We ran r2SCAN+rVV10 with HSE06 band edges on Fd-3m ZnAl2O4(100) on Fd-3m ZnCr2O4(100) and found that its band offset VBM(ZnAl2O4) − VBM(ZnCr2O4) is -1.15 eV and its band offset CBM(ZnAl2O4) − CBM(ZnCr2O4) is 0.629 eV.